DFT results

PET-MAD-S 1.6 (machine-learned potential) gives Pb4P2IBr [P2/m] a unit-cell volume of 245.7 Å³ and a number of atoms in the cell of 8.

DFT (r2SCAN) gives Sc2TiRh3 [P4/mmm] a unit-cell volume of 95.94 Å³ and a number of formula units Z of 1.

DFT (r2SCAN) predicts that LaBiNi2O6 [R3] has a unit-cell volume (hexagonal axes, Z = 3) of 339.0 Å³.

r²SCAN+U gives Magnéli phase V6O11 a unit-cell volume of 344.1 Å³, a number of formula units Z of 2 and a volume per atom of 10.12 Å³.

DFT (r2SCAN) predicts that Cs3Na2ScF9 [P-3m1] has a unit-cell volume of 261.3 Å³ and a number of formula units Z of 1.

DFT-PBEsol predicts that MgIrPtSi2 [P4/nmm] has a unit-cell volume (10 atoms) of 159.4 Å³.

DFT (r2SCAN) predicts that L21 VCo2Ga has a unit-cell volume of 187.0 Å³, a number of atoms in the cell of 16 and a volume per atom of 11.68 Å³.

PBE+D3 predicts that rhombohedral Sb2Te3 [R-3m] has a unit-cell volume (hexagonal axes) of 473.2 Å³ and a number of formula units Z of 3.